{"formula": "orthorhombic GaCl2", "sg": "Pnna", "xc": "PBEsol", "unit cell volume (24 atoms) [Å³]": 636.1}
{"formula": "monoclinic Sc2GeSiO7", "sg": "Cm", "xc": "rigid-ion Morse (force field)", "unit cell volume (22 atoms) [Å³]": 266.9}